First-principles data

tetragonal Al3 Ba1 Zn1 (space group I4mm, no. 107); r2SCAN meta-GGA; coherence length without defects in r2SCAN: 2328 nm; London penetration depth without defects in r2SCAN: 51 nm; product of λ and the phonons' mean square energy: 185.3 meV²; logarithmic mean energy of the phonons that couple in r2SCAN: 17.2 meV